InB$_{3}$N$_{4}$ in P3m1, #156 was studied in HSE06, where its unit-cell volume (8 atoms) equals 62.92 Å³.